Computed values

O₇Ti₂Tl₂ (space group Fd3̄m, #227) | r2SCAN+rVV10 | cell volume V 1032 Å³ | number of atoms in the cell 88
COsRe₂ (space group P6₃mc, #186) | r2SCAN | volume of the conventional unit cell 194.9 Å³ | number of atoms in the cell 16 | volume per atom 12.18 Å³
AgLaP₂Se₆ (space group P3̄1c, #163) | r2SCAN+rVV10 | volume of the conventional unit cell 541.6 Å³ | number of formula units Z 2 | volume per atom 27.08 Å³
CsF₃Ru (space group Pm3̄m, #221) | r2SCAN | unit cell volume 78.60 Å³ | number of formula units Z 1
B₈Nb₇O₃₂Re (space group I4̄2m, #121) | r2SCANh | unit cell volume (96 atoms) 844.8 Å³ | volume per atom 8.800 Å³
CdMgO₄Zn₂ (space group Ima2, #46) | PBEsol+D3 | volume of the conventional unit cell 424.0 Å³ | number of formula units Z 4
MgCd2HgSe4 (space group Cm) | r2SCAN | conventional cell volume (16 atoms) 454.7 Å³
CaN₂Zn₂ (space group P3̄m1, #164) | PET-MAD-S 1.6 (machine-learned potential) | volume of the unit cell 61.46 Å³ | number of formula units Z 1